Within r2SCAN + spin-orbit coupling, electrons in Ca2Al2O5 [Fmmm] is found to have a thermopower S with 1e+18 carriers/cm³ at 900 K of -544 μV/K, a thermopower S with 1e+19 carriers/cm³ at 900 K of -347 μV/K and a thermopower S with 1e+20 carriers/cm³ at 900 K of -164 μV/K.
Within r2SCAN meta-GGA, Nb12RhPt3 [Pmmm, no. 47] is found to have a per-atom electron population of the occupied Nb(4d) states of 4.2, a mean energy of the filled niobium 4d states measured from the Fermi level of -2.38 eV, a per-atom electron population of the occupied Rh(4d) states of 8.1, a mean energy of the filled rhodium 4d states measured from the Fermi level of -3.32 eV, a per-atom electron population of the occupied Pt(5d) states of 8.7 and a mean energy of the filled platinum 5d states measured from the Fermi level of -4.47 eV.
PdTiO2 [I-4, no. 82] was studied in r2SCAN+U, where its V/N equals 11.3 Å^3/atom.
Within r2SCAN meta-GGA, LaZn2Al2 [P4/nmm] is found to have a D(E_F) of 0.30 per eV per atom.
YGa3 [P6_3/mmc, no. 194] was studied in r2SCAN meta-GGA, where its zz component of the Ga electric-field-gradient tensor in its principal axis system equals -0.76 ×10²¹ V/m², its quadrupole asymmetry parameter for gallium equals 0.75, its Ga quadrupolar coupling magnitude equals 3.15 MHz and its maximum gallium nuclear quadrupole resonance (NQR) frequency equals 1.72 MHz.
K2Ca3Si3O10 [C2/c, no. 15] was studied in r2SCAN meta-GGA, where its V/N equals 13.2 Å^3/atom.
KLiCN2 [P2/c, no. 13] was studied in r2SCAN meta-GGA, where its E above hull equals 49 meV/atom, its cohesion energy equals 4.56 eV/atom and its crystallographic density D_x equals 2.08 g/cm^3.
a (011)-oriented CaYRh2Zn surface [Imm2, no. 44] (terminated by Zn over Rh and Y) was studied in r2SCAN meta-GGA, where its electron work function equals 4.11 eV.
the AlSb/AlGaSb (81.25% Al) heterojunction, strained to InAs0.875Sb0.125 (001) was studied in HSE06 + spin-orbit coupling, where its electron barrier from the first layer into the second layer equals 0.001 eV, its hole barrier from the first layer into the second layer equals -0.086 eV, its computed band gap E_g of the first layer equals 1.506 eV and its computed band gap E_g of the second layer equals 1.422 eV.
Within r2SCAN+U+rVV10, RbAg2MnBr6 [P1, no. 1] is found to have a net spin moment of 0.48 Bohr magnetons per atom.
BaCo(SO4)2 [P-1, no. 2] was studied in r2SCAN+U, where its rms displacement of S along the a axis at 298 K equals 0.098 Å, its square root of the b-axis mean-square displacement of S at 298 K equals 0.095 Å, its rms vibrational amplitude of sulfur in the c direction at 298 K equals 0.090 Å, its rms displacement of O along the a axis at 298 K equals 0.134 Å, its square root of the b-axis mean-square displacement of O at 298 K equals 0.133 Å and its rms vibrational amplitude of oxygen in the c direction at 298 K equals 0.117 Å.
VS4Br [C2/c, no. 15] was studied in HSE06 hybrid DFT, where its maximum absolute local magnetic moment on V (atomic-sphere integration) equals 0.94 μB and its maximum absolute local magnetic moment on Br (atomic-sphere integration) equals 0.17 μB.
Within r2SCAN+rVV10, C12H15Cl2O4P [P2_1, no. 4] is found to have a hole effective mass along [001] of 7.1 m₀, an effective mass of holes in the b direction of 36 m₀ and a m_h* (⊥ bc plane) of 44 m₀.
WMo3Te2Se6 [P3m1, no. 156] was studied in r2SCAN and r2SCAN+rVV10, where its total (electronic + ionic) dielectric constant equals 14.2.
Sn3S5Te [Cm, no. 8] (with the lattice vectors of W3S5Te) was studied in rVV10, where its minimum optical phonon frequency ω_min at the Γ point (imaginary modes negative) equals -57.99 cm⁻¹.
CaNbNO2 [I4/mcm, no. 140] was studied in DFT (PBEsol), where its electron effective mass m* equals 0.31 m₀.
Within r2SCAN meta-GGA, Sc3Mg2Zr2 [Cmmm, no. 65] is found to have a Bader partial charge averaged over Sc sites of 0.84 e, a Bader partial charge averaged over Mg sites of -0.25 e and a Bader partial charge averaged over Zr sites of -1.01 e.
Within DFT-LDA, ZrSe3 [Cmcm, no. 63] is found to have an average DOS within approximately ±0.2 eV of the Fermi level of 0.244 states/eV per atom.
Cr(110) on KBr(001) was studied in r2SCAN+rVV10 with HSE06 band edges, where its E_c − E_F at the interface equals 1.25 eV.
MnPt15Zn4 [P4/mmm] was studied in r2SCAN meta-GGA, where its absolute local spin moment on Mn including SOC equals 4.01 μB and its spin contribution to the total magnetic moment with SOC equals 4.20 μB per formula unit.
Within r2SCAN + spin-orbit coupling, marokite (CaMn2O4) is found to have an orbital magnetic moment of manganese with spins along the b axis of -0.009 μB.
La2AgGaSe5 [Cmc2_1, no. 36] was studied in r2SCAN+rVV10 shifted to the HSE06 gap, where its RI (long-wavelength limit) equals 2.89, its high-frequency dielectric constant ε_∞ equals 8.35, its real part of the complex refractive index at 589 nm equals 3.28, its birefringence in the long-wavelength limit equals 0.062, its birefringence Δn at 589 nm equals 0.055 and its E_onset (direct absorption, α = 1/μm) equals 1.76 eV.
Within r2SCAN meta-GGA, Sr4YMg5 [P4/mmm, no. 123] is found to have a Bader partial charge averaged over Sr sites of 1.13 e, a Bader partial charge averaged over Y sites of 0.90 e and a Bader partial charge averaged over Mg sites of -1.08 e.
In3AlN3P [P3m1, no. 156] was studied in r2SCAN meta-GGA, where its lattice constant a equals 3.560 Å, its c equals 11.94 Å, its crystallographic density D_x equals 5.630 g/cm^3 and its avg. NN distance r_NN equals 2.119 Å.
Al substituting for Ga (5-fold site) in LaZnGa3 [I4mm] (1 in 15) was studied in HSE03, where its average DOS within approximately ±0.4 eV of the Fermi level equals 0.228 states/eV per atom.
LaYCu2Hf4N8 [Amm2] was studied in HSE06 hybrid DFT, where its computed band-gap energy equals 1.10 eV.
Within r2SCAN+rVV10 with HSE06 band edges, the InOF(011) [Fddd]/P(010) [Cmce] heterojunction is found to have a hole barrier from the film into the substrate of -3.19 eV and an electron barrier from the substrate into the film of -0.443 eV.
Cs3KAs2O5 [Cm] was studied in r2SCAN meta-GGA, where its per-atom electron population of the occupied As(4p) states equals 1.9, its normalized first moment of the occupied As 4p projected density of states about the VBM equals -3.60 eV, its per-atom electron population of the occupied O(2p) states equals 5.1 and its normalized first moment of the occupied O 2p projected density of states about the VBM equals -2.40 eV.
Lu(CO3)(OH) [P2_12_12_1, no. 19] was studied in r2SCAN shifted to the HSE06 gap, where its RI at 589 nm (along a) equals 1.79, its refractive index for 589 nm light polarised parallel to the b-axis equals 1.73 and its refractive index n_c at 589 nm equals 1.78.
SrAg3Sb2 [C2/m] was studied in r2SCAN+rVV10, where its zz component of the Sr electric-field-gradient tensor in its principal axis system equals 0.22 ×10²¹ V/m², its quadrupole asymmetry parameter for strontium equals 0.23, its Sr quadrupolar coupling magnitude equals 1.61 MHz and its maximum strontium nuclear quadrupole resonance (NQR) frequency equals 0.267 MHz.
InSnTe [R-3m, no. 166] was studied in HSE06 + spin-orbit coupling, where its S (undoped, τ ∝ 1/DOS, 300 K) equals -330 μV/K, its S (undoped, τ ∝ 1/DOS, 600 K) equals -185 μV/K and its S (undoped, τ ∝ 1/DOS, 900 K) equals -136 μV/K.
Within r2SCAN meta-GGA, Ca3Pd4P4 [Pmmm, no. 47] is found to have a plasma frequency of 3.12 eV, an rms band velocity at the Fermi level of 4.90 ×10⁵ m/s, a resistivity–mean free path product (ρλ) of 26.0 ×10⁻¹⁶ Ω m², a smallest intraband plasma frequency of 2.75 eV, a largest principal value of ω_p of 3.68 eV and a ρλ along the most favorable axis of 18.9 ×10⁻¹⁶ Ω m².